Calculated properties

In₆As₃Sb₂P (P31m, trigonal) / PET-OMAD-S+D3(BJ) (machine-learned potential) / unit cell volume 344.7 Å³ / number of formula units Z 1
MnWCr₄ (Pmma, orthorhombic) / PET-OMat-S (machine-learned potential) / unit cell volume 152.4 Å³ / number of formula units Z 2
Cs₂Cu₂SnS₄ (Ibam, orthorhombic) / r2SCAN+rVV10 / unit cell volume 907.2 Å³ / number of atoms in the cell 36
MgNbOsGa (F4̄3m, cubic) / r²SCAN / unit cell volume (Z = 4) 246.3 Å³
C3H12F3N (Pnma) / r2SCAN+rVV10 / unit cell volume (76 atoms) 595.1 Å³
Ba₄(O₂)Br₆ (P6₃mc, hexagonal) / r2SCAN+rVV10 / unit cell volume 751.7 Å³ / number of atoms in the cell 24
LaTaO4 (C2/c) / SevenNet-0 (machine-learned potential) / unit cell volume 338.4 Å³ / number of atoms in the cell 24 / volume per atom 14.10 Å³
disulfur dinitride (P2₁/c, monoclinic) / rev-vdW-DF2 / unit cell volume (8 atoms) 129.9 Å³